First-principles data

formula; space group; case; theory; remark; result; expt.
tetragonal PTO; P4mm, tetragonal; under biaxial strain of -1.6% in the (001) plane; PBEsol; -; "lattice constant a 3.799 Å; unit cell dimension c 4.500 Å; ρ_calc 7.747 g/cc; mean NN distance 1.978 Å; shortest Ti–X distance (X in the first shell) 1.751 Å; distance from Ti to its farthest first-shell neighbor 1.957 Å"; "unstrained PbTiO3 (P4mm): density 7.9 g/cm³ (single crystal); unstrained PbTiO3 (tetragonal perovskite type, P4mm): a = 3.896, c = 4.136 Å"
orthorhombic K2NiP2; Cmcm, orthorhombic; -; PBE; -; "ρ_calc 2.63 g/cc; decomposition energy ΔEd (compound minus competing phases) -33 meV/atom; cohesive energy per atom 3.18 eV atom⁻¹"; -
CsCl-type CoFe; -; -; LDA; -; total magnetic moment per atom 2.13 μ_B/atom; saturation moment per atom 2.5 μB (0 K)
Yb7Au3; P63mc; -; r2SCAN; -; total magnetic moment per atom 0.00 μ_B/atom; -
rhombohedral Na2AuSb; R3m, rhombohedral; -; HSE06 with spin-orbit coupling; -; Eg (HSE06+SOC) 0.22 eV; -
hexagonal Sr2Mg3Zn; P6_3/mmc, hexagonal; -; r2SCAN, from the optical spectrum; -; intraband plasma energy ħω_p 3.32 eV; -
tetragonal VZr2N3; I4/mmm, tetragonal; -; r2SCAN; "not the ground state; doubtful"; "directionally averaged bare plasma frequency 5.194 eV; intraband plasma frequency ωp (E ∥ ab) 5.713 eV; c-axis Drude plasma frequency 3.957 eV; ρ0λ averaged over transport directions 15.24 10⁻¹⁶ Ω m²; ρ0λ within the basal plane 12.64 10⁻¹⁶ Ω m²; ρ0λ along c 25.89 10⁻¹⁶ Ω m²"; -
monoclinic Cu2MoO5; Cm, monoclinic; -; HSE06; -; theoretical band gap 2.98 eV; -